Calculated properties

KEuGeS<sub>4</sub> in No. 4 by AM05 → unit cell volume 368.9 Å³, number of atoms in the cell 14